Task: estimate the r2SCAN+U, harmonic, at constant volume result for LiNiO2 (lithium nickel dioxide) (P2_1/c).
Answer: harmonic heat capacity at 298 K by r2SCAN+U 75.2 J/(mol K)

Task: estimate the r2SCAN+U, harmonic, at constant volume result for AlCoLi2O4 (C2/m).
Answer: harmonic heat capacity at 298 K by r2SCAN+U 136.0 J/(mol K)

Q: What does harmonic phonons (r2SCAN+U, with PBEsol+U's Born charges) give for O3-sodium chromium oxide (NaCrO2) (R-3m)?
A: The harmonic heat capacity at 298 K by r2SCAN+U is 75.6 J/(mol K).

Task: estimate the harmonic phonons (r2SCAN+U, with PBEsol+U's Born charges) result for layered lithium chromite (LiCrO2) (R-3m).
Answer: harmonic heat capacity at 298 K by r2SCAN+U 72.8 J/(mol K)

Task: estimate the r2SCAN+U, harmonic, at constant volume result for V2PbO7 (R-3).
Answer: harmonic heat capacity at 298 K by r2SCAN+U 184 J/(mol K)

Experimentally, KCoF3 (Pm-3m) has a heat capacity of 120.7 J/(mol K) (cubic perovskite, 298 K).
Q: What does r2SCAN+U, harmonic, at constant volume give for perovskite potassium trifluorocobaltate(II) (KCoF3)?
A: The harmonic heat capacity at 298 K by r2SCAN+U is 111.5 J/(mol K).